Simulation summary

[PBE+D3(BJ)] BiSb3Se2Te4 (Cm, No. 8): volume of the conventional unit cell = 604.3 Å³, number of formula units Z = 2
[PBE0] Li2SOH2 (Pmn21): volume of the conventional unit cell (12 atoms) = 133.0 Å³